orthorhombic GaO (Imm2) was studied in DFT (r2SCAN), where its electron effective mass along the b axis equals 0.19 m_0, its me* along a equals 0.34 m_0 and its effective electron mass in the c direction equals 0.34 m_0. monoclinic Pd3K8H8 (C2/m) was studied in DFT (r2SCAN), where its electron effective mass along the b axis equals 0.47 m_0, its electron effective mass along an axis tilted 26 degrees from [101] equals 0.56 m_0 and its electron effective mass along an axis tilted 23 degrees from [10−1] equals 0.72 m_0. Within DFT (r2SCAN), tetragonal MoSrO4 is found to have an electron effective mass in the ab plane of 2.2 m_0 and an effective electron mass in the c direction of 6.4 m_0. Within DFT (r2SCAN), tetragonal Fe2Ce2O5S2 (I4/mmm) is found to have an electron effective mass in the ab plane of 2.7 m_0. C3H4FeO5 (Pc) was studied in r2SCAN+U+rVV10, where its effective electron mass in the c direction equals 8.8 m_0 and its electron effective mass along the b axis equals 10 m_0. rhombohedral NpI2F (R3m) was studied in r2SCAN+rVV10, where its electron effective mass in the ab plane equals 5.5 m_0 and its effective electron mass in the c direction equals 28 m_0. Within r2SCAN+rVV10, C3H6S4 (P21/c) is found to have an electron effective mass along the b axis of 0.26 m_0. Within r2SCAN+rVV10, Fr4OsO4 (I4/m) is found to have an electron effective mass in the ab plane of 7.0 m_0 and an effective electron mass in the c direction of 46 m_0. monoclinic TiMgCsI6 (C2) was studied in r2SCAN+U+rVV10, where its electron effective mass at 2° from the normal to the bc plane equals 2.9 m_0, its conduction-band effective mass at 2° from the c axis equals 25 m_0 and its electron effective mass along the b axis equals 43 m_0. monoclinic PmNdBr3 (C2/m) was studied in r2SCAN+rVV10, where its electron effective mass along the b axis equals 0.80 m_0, its electron effective mass me* at 8° from the (001) normal equals 1.8 m_0 and its electron effective mass me* at 8° from a equals 6.2 m_0. Within DFT (r2SCAN), orthorhombic TaSm3O7 (Cmcm) is found to have an effective electron mass in the c direction of 1.1 m_0, an electron effective mass along the b axis of 2.7 m_0 and a me* along a of 4.6 m_0. monoclinic C6H4Br2O (P2_1/c) was studied in r2SCAN+rVV10, where its electron effective mass along the b axis equals 1.2 m_0 and its effective electron mass in the c direction equals 4.0 m_0. Within DFT (r2SCAN), trigonal KSbTeO6 (P312) is found to have an electron effective mass in the ab plane of 0.44 m_0 and an effective electron mass in the c direction of 0.97 m_0. tetragonal HfFr4Te4 (I-42m) was studied in r2SCAN+rVV10, where its electron effective mass in the ab plane equals 1.0 m_0 and its effective electron mass in the c direction equals 1.1 m_0. TlFeBr3 (Pnma) was studied in r2SCAN+U+rVV10, where its electron effective mass along the b axis equals 1.1 m_0, its me* along a equals 1.3 m_0 and its effective electron mass in the c direction equals 28 m_0. monoclinic RuNaP2O7 (C2) was studied in DFT (r2SCAN), where its electron effective mass me* at 26° from the (001) normal equals 2.8 m_0, its electron effective mass along the b axis equals 3.4 m_0 and its electron effective mass along an axis tilted 4 degrees from [10−1] equals 4.6 m_0.